Simulation summary

With r²SCAN+U, we obtain for RbRa2Ni2F9 [R3m] a vib. entropy (50 K) of 45 J/(mol K), a vib. entropy (100 K) of 137 J/(mol K), a vib. entropy (200 K) of 301 J/(mol K), a vib. entropy (298 K) of 420 J/(mol K), a vib. entropy (600 K) of 650 J/(mol K) and a vib. entropy (1000 K) of 825 J/(mol K).
With r²SCAN+U+rVV10, we obtain for Sr2CrO3Br [P4/nmm, no. 129] a vib. entropy (50 K) of 14.7 J/(mol K), a vib. entropy (100 K) of 53.2 J/(mol K), a vib. entropy (200 K) of 125.3 J/(mol K), a vib. entropy (298 K) of 180.6 J/(mol K), a vib. entropy (600 K) of 291.2 J/(mol K) and a vib. entropy (1000 K) of 378.0 J/(mol K).
With r²SCAN, we obtain for HoIn3 [Pm-3m] a vib. entropy (50 K) of 31.2 J/(mol K), a vib. entropy (100 K) of 81.2 J/(mol K), a vib. entropy (200 K) of 144.8 J/(mol K), a vib. entropy (298 K) of 183.2 J/(mol K), a vib. entropy (600 K) of 252.4 J/(mol K) and a vib. entropy (1000 K) of 303.2 J/(mol K).
With r²SCAN, we obtain for DyPtSb [F-43m, no. 216] a vib. entropy (50 K) of 16.8 J/(mol K), a vib. entropy (100 K) of 49.5 J/(mol K), a vib. entropy (200 K) of 94.8 J/(mol K), a vib. entropy (298 K) of 123.6 J/(mol K), a vib. entropy (600 K) of 174.9 J/(mol K) and a vib. entropy (1000 K) of 213.0 J/(mol K).
With r²SCAN, we obtain for ScAl3N4 [Cm, no. 8] a vib. entropy (50 K) of 1.6 J/(mol K), a vib. entropy (100 K) of 12.8 J/(mol K), a vib. entropy (200 K) of 51.2 J/(mol K), a vib. entropy (298 K) of 93.6 J/(mol K), a vib. entropy (600 K) of 202.4 J/(mol K) and a vib. entropy (1000 K) of 296.8 J/(mol K).
With r²SCAN, we obtain for Sc2TiO5 [Pnma, no. 62] a vib. entropy (50 K) of 7.2 J/(mol K), a vib. entropy (100 K) of 30.4 J/(mol K), a vib. entropy (200 K) of 88.8 J/(mol K), a vib. entropy (298 K) of 142.4 J/(mol K), a vib. entropy (600 K) of 261.6 J/(mol K) and a vib. entropy (1000 K) of 358.4 J/(mol K).
Calculations on Ac3O4I [P4/mmm] with r²SCAN yield a vib. entropy (50 K) of 40.0 J/(mol K), a vib. entropy (100 K) of 98.4 J/(mol K), a vib. entropy (200 K) of 189.6 J/(mol K), a vib. entropy (298 K) of 256.8 J/(mol K), a vib. entropy (600 K) of 386.4 J/(mol K) and a vib. entropy (1000 K) of 486.4 J/(mol K).
As measured, CuI (zincblende, F-43m) has a standard entropy of 96.6 J/(mol K). With r²SCAN+rVV10, we obtain for beta-copper(I) iodide (CuI) [P-3m1, no. 164] a vib. entropy (50 K) of 19.8 J/(mol K), a vib. entropy (100 K) of 44.6 J/(mol K), a vib. entropy (200 K) of 76.0 J/(mol K), a vib. entropy (298 K) of 95.2 J/(mol K), a vib. entropy (600 K) of 129.6 J/(mol K) and a vib. entropy (1000 K) of 155.0 J/(mol K).
Calculations on LaCuO2 [P63/mmc, no. 194] with r²SCAN yield a vib. entropy (50 K) of 13.2 J/(mol K), a vib. entropy (100 K) of 37.6 J/(mol K), a vib. entropy (200 K) of 79.2 J/(mol K), a vib. entropy (298 K) of 110.4 J/(mol K), a vib. entropy (600 K) of 173.6 J/(mol K) and a vib. entropy (1000 K) of 223.2 J/(mol K).
With r²SCAN, we obtain for BaGe7P12 [R-3] a vib. entropy (50 K) of 54 J/(mol K), a vib. entropy (100 K) of 164 J/(mol K), a vib. entropy (200 K) of 378 J/(mol K), a vib. entropy (298 K) of 540 J/(mol K), a vib. entropy (600 K) of 864 J/(mol K) and a vib. entropy (1000 K) of 1114 J/(mol K).
Calculations on Cu2CoSiO5 [C2/m, no. 12] with r²SCAN+U yield a vib. entropy (50 K) of 10.8 J/(mol K), a vib. entropy (100 K) of 41.4 J/(mol K), a vib. entropy (200 K) of 108.9 J/(mol K), a vib. entropy (298 K) of 167.4 J/(mol K), a vib. entropy (600 K) of 297.9 J/(mol K) and a vib. entropy (1000 K) of 405.9 J/(mol K).
With r²SCAN+rVV10, we obtain for Sr4AsPBr2 [P2/m, no. 10] a vib. entropy (50 K) of 50.4 J/(mol K), a vib. entropy (100 K) of 136.0 J/(mol K), a vib. entropy (200 K) of 255.2 J/(mol K), a vib. entropy (298 K) of 331.2 J/(mol K), a vib. entropy (600 K) of 468.0 J/(mol K) and a vib. entropy (1000 K) of 569.6 J/(mol K).
Calculations on RbCr(SO4)2 [P-3] with r²SCAN+U yield a vib. entropy (50 K) of 23 J/(mol K), a vib. entropy (100 K) of 67 J/(mol K), a vib. entropy (200 K) of 151 J/(mol K), a vib. entropy (298 K) of 221 J/(mol K), a vib. entropy (600 K) of 380 J/(mol K) and a vib. entropy (1000 K) of 518 J/(mol K).
In experiments on CoAl2O4 (Fd-3m), the standard entropy is 99.6 J/(mol K) (cubic, 298 K). Calculations on CoAl2O4 [Fd-3m] with r²SCAN+U yield a vib. entropy (50 K) of 2.1 J/(mol K), a vib. entropy (100 K) of 12.6 J/(mol K), a vib. entropy (200 K) of 49.7 J/(mol K), a vib. entropy (298 K) of 89.6 J/(mol K), a vib. entropy (600 K) of 187.6 J/(mol K) and a vib. entropy (1000 K) of 270.9 J/(mol K).
Calculations on C2H6NiO6 [P21/c] with r²SCAN+U+rVV10 yield a vib. entropy (50 K) of 15 J/(mol K), a vib. entropy (100 K) of 52 J/(mol K), a vib. entropy (200 K) of 134 J/(mol K), a vib. entropy (298 K) of 198 J/(mol K), a vib. entropy (600 K) of 352 J/(mol K) and a vib. entropy (1000 K) of 495 J/(mol K).
Calculations on K2MgZn2Se4 [C2/m] with r²SCAN+rVV10 yield a vib. entropy (50 K) of 48.6 J/(mol K), a vib. entropy (100 K) of 135.9 J/(mol K), a vib. entropy (200 K) of 265.5 J/(mol K), a vib. entropy (298 K) of 350.1 J/(mol K), a vib. entropy (600 K) of 503.1 J/(mol K) and a vib. entropy (1000 K) of 617.4 J/(mol K).
Calculations on KYBeF6 [P21/m] with r²SCAN yield a vib. entropy (50 K) of 18.0 J/(mol K), a vib. entropy (100 K) of 62.1 J/(mol K), a vib. entropy (200 K) of 147.6 J/(mol K), a vib. entropy (298 K) of 215.1 J/(mol K), a vib. entropy (600 K) of 352.8 J/(mol K) and a vib. entropy (1000 K) of 463.5 J/(mol K).
Calculations on sidorenkite (sodium manganese carbonophosphate) (Na3Mn(CO3)(PO4)) with r²SCAN+U yield a vib. entropy (50 K) of 18 J/(mol K), a vib. entropy (100 K) of 73 J/(mol K), a vib. entropy (200 K) of 181 J/(mol K), a vib. entropy (298 K) of 264 J/(mol K), a vib. entropy (600 K) of 445 J/(mol K) and a vib. entropy (1000 K) of 595 J/(mol K).
Calculations on ScUS3 [Cmcm, no. 63] with r²SCAN yield a vib. entropy (50 K) of 14.5 J/(mol K), a vib. entropy (100 K) of 46.0 J/(mol K), a vib. entropy (200 K) of 106.0 J/(mol K), a vib. entropy (298 K) of 149.5 J/(mol K), a vib. entropy (600 K) of 232.5 J/(mol K) and a vib. entropy (1000 K) of 295.5 J/(mol K).
Experimentally, ZnSiO3 (orthorhombic, Pbca) has a standard entropy of 90 J/(mol K). Calculations on zinc metasilicate ilmenite (ZnSiO3) with r²SCAN yield a vib. entropy (50 K) of 2.5 J/(mol K), a vib. entropy (100 K) of 13.5 J/(mol K), a vib. entropy (200 K) of 41.5 J/(mol K), a vib. entropy (298 K) of 70.0 J/(mol K), a vib. entropy (600 K) of 138.5 J/(mol K) and a vib. entropy (1000 K) of 197.5 J/(mol K).
Calculations on PtSnSe [P213, no. 198] with r²SCAN yield a vib. entropy (50 K) of 10.8 J/(mol K), a vib. entropy (100 K) of 36.9 J/(mol K), a vib. entropy (200 K) of 78.9 J/(mol K), a vib. entropy (298 K) of 106.8 J/(mol K), a vib. entropy (600 K) of 157.8 J/(mol K) and a vib. entropy (1000 K) of 195.9 J/(mol K).
Calculations on YIn(BO3)2 [R-3] with r²SCAN yield a vib. entropy (50 K) of 9 J/(mol K), a vib. entropy (100 K) of 38 J/(mol K), a vib. entropy (200 K) of 104 J/(mol K), a vib. entropy (298 K) of 161 J/(mol K), a vib. entropy (600 K) of 293 J/(mol K) and a vib. entropy (1000 K) of 407 J/(mol K).
With r²SCAN, we obtain for rubidium barium phosphate (RbBaPO4) [Pnma, no. 62] a vib. entropy (50 K) of 20.3 J/(mol K), a vib. entropy (100 K) of 60.9 J/(mol K), a vib. entropy (200 K) of 125.3 J/(mol K), a vib. entropy (298 K) of 172.9 J/(mol K), a vib. entropy (600 K) of 273.7 J/(mol K) and a vib. entropy (1000 K) of 357.0 J/(mol K).
Calculations on Li3AuO3 [P42/mnm, no. 136] with r²SCAN yield a vib. entropy (50 K) of 9.8 J/(mol K), a vib. entropy (100 K) of 30.1 J/(mol K), a vib. entropy (200 K) of 77.0 J/(mol K), a vib. entropy (298 K) of 121.8 J/(mol K), a vib. entropy (600 K) of 224.0 J/(mol K) and a vib. entropy (1000 K) of 308.7 J/(mol K).